{"formula": "tetragonal TiAgAl2", "sg": "P4/mmm", "xc": "GGA-PBEsol", "wavenumber of the lowest-lying optical phonon at the Brillouin zone centre (negative if imaginary) [cm⁻¹]": 150.9, "phonon-limited basal-plane resistivity at 300 K [uOhm cm]": 14.89, "e-ph resistivity at 300 K (I ∥ c) [uOhm cm]": 9.537, "λe-ph": 0.208, "electronic mean free path at T = 300 K [nm]": 12.03}